DFT results

Ag1 Ga3 Ti5 (space group P63/mcm, #193) by r2SCAN meta-GGA → energy above the convex hull 71 meV per atom, cohesive energy per atom 4.25 eV atom⁻¹, D(EF) 0.64 per eV per atom, γ_bare 13.50 mJ/(mol K²), crystallographic density Dx 6.36 g cm⁻³
Ag1 Au1 Zn2 (space group Fm-3m, #225) by r2SCAN meta-GGA → energy above the convex hull 0.0 meV per atom, cohesive energy per atom 2.47 eV atom⁻¹, D(EF) 0.23 per eV per atom, γ_bare 2.16 mJ/(mol K²), crystallographic density Dx 11.66 g cm⁻³, SOC-corrected formation energy -0.167 eV atom⁻¹
La1 Mg6 Zn2 (space group P4/mmm, #123) by r2SCAN meta-GGA → energy above the convex hull 4 meV per atom, cohesive energy per atom 2.07 eV atom⁻¹, D(EF) 0.45 per eV per atom, γ_bare 9.63 mJ/(mol K²), crystallographic density Dx 3.38 g cm⁻³
In2SnO4 (space group P21/c) by PET-MAD, harmonic, on a structure that the potential relaxed and DFT didn't → upper-to-lower edge frequency ratio of the lowest phonon band gap (machine-learning potential, 1 if no gap) 1, MLIP zero-point energy E_ZPE 56.8 meV per atom, vibrational entropy at 298 K from a machine-learning potential 164.5 J/(mol K)